r2SCAN meta-GGA run on YCo2B2C [I4/mmm] finished: density = 6.20 g/cm³, energy above competing phases = 30 meV/atom, cohesive energy = 6.02 eV/atom, states at Fermi level = 0.40 per eV per atom
r2SCAN meta-GGA run on ZrBeB4 [Cmmm] finished: density = 4.59 g/cm³, energy above competing phases = 68 meV/atom, cohesive energy = 6.23 eV/atom, states at Fermi level = 0.15 per eV per atom